Simulation summary

trigonal TiAg2F6 (P-31m)
functional: PBEsol
cell volume V: 128.3 Å³
number of atoms in the cell: 9
volume per atom: 14.25 Å³

tetragonal AlMnSi2 (P42/mnm)
functional: r2SCAN
unit-cell volume (16 atoms): 222.4 Å³
volume per atom: 13.90 Å³

NaCd2AlS4 (I-42m)
functional: rSCAN
unit cell volume: 382.3 Å³
number of atoms in the cell: 16

InTe (Fm-3m)
functional: r2SCAN
unit cell volume: 239.8 Å³
number of atoms in the cell: 8

Al8NAs4Sb3 (P3m1)
functional: PET-OMAD-S (machine-learned potential)
volume of the conventional unit cell (16 atoms): 373.5 Å³

orthorhombic AlB2P2As (Imm2)
functional: HSE06
unit cell volume: 178.6 Å³
number of atoms in the cell: 12
volume per atom: 14.88 Å³

orthorhombic MnLaO3 (Pnma)
functional: PBE+U
cell volume: 255.0 Å³
number of atoms in the cell: 20

tetragonal Ga2PdSc3 (P4/mmm)
functional: PBEsol
unit cell volume (Z = 1): 107.5 Å³

rhombohedral Ga3InN2As2 (R3m)
functional: r2SCAN
volume of the conventional unit cell (hexagonal axes): 428.7 Å³
number of formula units Z: 3
volume per atom: 17.86 Å³

triclinic GaPdBr6 (P-1)
functional: PBEsol
unit cell volume: 201.9 Å³
number of formula units Z: 1

monoclinic C4H14I2CoN2O6 (P21/c)
functional: r2SCAN
volume of the unit cell (58 atoms): 701.8 Å³
volume per atom: 12.10 Å³

monoclinic InAsTe3 (P21/m)
functional: HSE06
unit cell volume (Z = 2): 381.6 Å³

hexagonal TaC (P-62m)
functional: r2SCAN+SOC
conventional cell volume (Z = 3): 72.64 Å³

tetragonal WVTa4 (P4mm)
functional: PET-OMat-S (machine-learned potential)
unit cell volume: 102.7 Å³
number of atoms in the cell: 6
volume per atom: 17.12 Å³

antifluorite Li2Se
functional: PBEsol+D3
conventional cell volume (12 atoms): 204.6 Å³
volume per atom: 17.05 Å³

trigonal CrSCl (P3m1)
functional: rev-vdW-DF2
unit cell volume (3 atoms): 57.93 Å³
volume per atom: 19.31 Å³

GaTi2C MAX phase
functional: PBEsol
volume of the conventional unit cell (Z = 2): 106.8 Å³

monoclinic Sn4Cu2Au (C2/m)
functional: PBEsol
cell volume V (Z = 2): 287.7 Å³

V6GeAl (Pm-3)
functional: PBEsol
unit cell volume: 106.5 Å³
number of atoms in the cell: 8
volume per atom: 13.32 Å³

orthorhombic Nb7Ti2S (Amm2)
functional: r2SCAN
volume of the conventional unit cell: 347.2 Å³
number of atoms in the cell: 20

face-centered cubic Pt
functional: EAM (force field)
unit cell volume (4 atoms): 60.24 Å³

NiBe7Zn4 (R-3m)
functional: r2SCAN
unit cell volume (hexagonal axes, 36 atoms): 358.2 Å³

trigonal PtTe2 (P-3m1)
functional: CHGNet 0.3.0 (machine-learned potential)
remark: doubtful: it relaxed to a cell whose proportions differ from the given one's by over 8%
unit cell volume: 79.46 Å³
number of formula units Z: 1

tetragonal GeF2 (P4/nmm)
functional: HSE06
unit cell volume: 75.73 Å³
number of formula units Z: 2